Calculated properties

PBEsol gives the rubidium cesium niobium oxide Rb$_2$CsNbO$_4$ (space group I$\bar{4}$2m, No. 121) a unit-cell volume of 390.7 Å³ and a number of formula units Z of 2.
SG4 gives KLi5Bi2 (space group P3m1) a unit-cell volume (8 atoms) of 203.9 Å³ and a volume per atom of 25.49 Å³.
r2SCAN+rVV10 predicts that Cs$_3$Rb$_5$S$_4$H$_4$I$_4$ (space group P4, No. 75) has a unit-cell volume of 634.2 Å³, a number of formula units Z of 1 and a volume per atom of 31.71 Å³.
r²SCAN predicts that the calcium copper germanide CaCuGe$_3$ (space group Cmmm, No. 65) has a unit-cell volume (Z = 4) of 384.0 Å³.
PBEsol gives the rubidium niobium chloride RbNbCl$_6$ (space group C2/m, No. 12) (remark: doubtful: it relaxed to a cell whose proportions differ from the given one's by over 8%) a unit-cell volume (Z = 2) of 449.0 Å³.
HSE06 predicts that Bi$_4$S$_3$O$_4$ (space group Amm2, No. 38) has a unit-cell volume (Z = 2) of 408.8 Å³.
PBE predicts that Co3PdGeSi3 (space group R3) has a unit-cell volume (hexagonal axes, Z = 3) of 291.3 Å³.
r2SCAN+rVV10 predicts that intermetallic Re$_2$TcNi$_2$ (space group Cmcm, No. 63) has a unit-cell volume (Z = 4) of 255.8 Å³ and a volume per atom of 12.79 Å³.
HSE06 gives intermetallic HfNbIn (space group I4mm, No. 107) a unit-cell volume (6 atoms) of 122.4 Å³.
r2SCAN+rVV10 gives the sodium indium tin fluoride NaInSn$_2$F$_8$ (space group P2/m, No. 10) a unit-cell volume of 181.9 Å³ and a number of atoms in the cell of 12.
GFN1-xTB (tight binding) predicts that gallium phosphide (space group Pa$\bar{3}$, No. 205) has a unit-cell volume (16 atoms) of 335.4 Å³.
r²SCAN gives the calcium nickel germanide CaNi$_4$Ge$_2$ (space group I4/mcm, No. 140) a unit-cell volume (Z = 4) of 394.5 Å³.
SevenNet-0 (machine-learned potential) predicts that AlGa$_3$NP$_3$ (space group Amm2, No. 38) has a unit-cell volume of 292.5 Å³ and a number of atoms in the cell of 16.
PBEsol predicts that intermetallic Mg$_2$TaPt$_3$ (space group P4/mmm, No. 123) has a unit-cell volume of 93.45 Å³ and a number of formula units Z of 1.
N12 gives intermetallic Ta$_3$W$_2$Mo (space group Cmmm, No. 65) a unit-cell volume (Z = 2) of 198.3 Å³ and a volume per atom of 16.52 Å³.
r²SCAN predicts that the bismuth gallium aluminum oxide BiGa$_2$AlO$_6$ (space group C2/c, No. 15) has a unit-cell volume of 540.4 Å³ and a number of atoms in the cell of 40.
r²SCAN gives Bi4Si3O12 (space group I-43m) a unit-cell volume of 507.3 Å³, a number of formula units Z of 2 and a volume per atom of 13.35 Å³.
MS0 predicts that InHg$_2$AgSe$_2$S$_2$ (space group Cm, No. 8) has a unit-cell volume (16 atoms) of 431.1 Å³.
MACE-MPA-0 (machine-learned potential) gives Ti5Al2C3 (space group R-3m) a unit-cell volume (hexagonal axes) of 394.9 Å³, a number of formula units Z of 3 and a volume per atom of 13.16 Å³.
r²SCAN predicts that intermetallic PtNi$_3$ (space group I4/mmm, No. 139) has a unit-cell volume of 190.0 Å³ and a number of formula units Z of 4.
PBE predicts that the vanadium niobium oxide VNbO$_5$ (space group P2/m, No. 10) has a unit-cell volume of 225.6 Å³ and a number of atoms in the cell of 14.
r2SCAN+rVV10 predicts that the strontium hafnium lead oxide SrHfPb$_2$O$_6$ (space group F$\bar{4}$3m, No. 216) has a unit-cell volume of 576.3 Å³ and a number of formula units Z of 4.
r²SCAN gives stillwellite-type calcium borophosphate a unit-cell volume of 255.4 Å³, a number of atoms in the cell of 24 and a volume per atom of 10.64 Å³.
PBEsol gives the gold scandium oxide AuScO$_2$ (space group P6$_3$/mmc, No. 194) a unit-cell volume (Z = 2) of 108.8 Å³.